Calculated properties

tetragonal ScPd$_5$P in P4/mmm | DFT-r2SCAN | E above hull 0.0 meV/atom | cohesive energy of the solid 4.79 eV atom⁻¹ | density of states at the Fermi level 0.25 per eV per atom | γ$_{band}$ 4.06 mJ/(mol K²) | density 9.40 g/cm³
MnFe in P-3m1, (10-10) surface, 6.3 Å film | PBEsol+DMFT | linear specific heat coefficient γ 13.450 mJ/(mol K²)